When α-Zn₂V₂O₇ (C2/c) is calculated with r2SCAN+rVV10, the shear modulus is 32 GPa and the Young's modulus is 81 GPa.
We ran r2SCAN meta-GGA on fluorite-type PtIn₂ and found that its shear modulus is 31 GPa and its Young's modulus is 86 GPa.
We ran r2SCAN meta-GGA on MgAgIn₁₄ (P4/mmm) and found that its shear modulus is 7 GPa and its Young's modulus is 21 GPa.
We ran r2SCAN meta-GGA on V₆CrAl (Pm3̄) and found that its shear modulus is 78.9 GPa, its Young's modulus is 204 GPa, its Poisson ratio is 0.30, its density is 5.98 g/cm³, its hydrostatic bulk modulus is 166 GPa and its universal anisotropy index is 0.08.
We ran r2SCAN meta-GGA on Y₃PtSi₃ (C2/m) and found that its shear modulus is 67.6 GPa, its Young's modulus is 167 GPa, its Poisson ratio is 0.24, its density is 6.33 g/cm³, its hydrostatic bulk modulus is 105 GPa and its universal anisotropy index is 0.13.
When Na₁₀SrSn₁₂ (I4̄3m) is calculated with r2SCAN meta-GGA, the shear modulus is 12.3 GPa, the Young's modulus is 31.4 GPa, the Poisson ratio is 0.27, the density is 4.05 g/cm³, the hydrostatic bulk modulus is 23.2 GPa and the universal anisotropy index is 0.58.
We ran r2SCAN+U on Ag₂NiSnO₄ (P2/m) and found that its shear modulus is 38 GPa and its Young's modulus is 105 GPa.
When SrAl₁₂O₁₉ (P6₃mc) is calculated with r2SCAN meta-GGA, the shear modulus is 126 GPa and the Young's modulus is 314 GPa.
We ran r2SCAN meta-GGA on Ca5Y2O8 (Immm) and found that its shear modulus is 73 GPa and its Young's modulus is 179 GPa.
When Pt2AgAu (R3m) is calculated with r2SCAN meta-GGA, the shear modulus is 52.2 GPa, the Young's modulus is 144 GPa, the Poisson ratio is 0.38, the density is 17.8 g/cm³, the hydrostatic bulk modulus is 192 GPa and the universal anisotropy index is 1.3.
We ran r2SCAN meta-GGA on LiMgRuIrSi₂ (P222₁) and found that its shear modulus is 53 GPa and its Young's modulus is 134 GPa.
We ran r2SCAN+rVV10 on AsI₃F₆ (P1̄) and found that its shear modulus is 6.3 GPa, its Young's modulus is 16.5 GPa, its Poisson ratio is 0.30, its density is 4.27 g/cm³, its hydrostatic bulk modulus is 12.2 GPa and its universal anisotropy index is 3.3.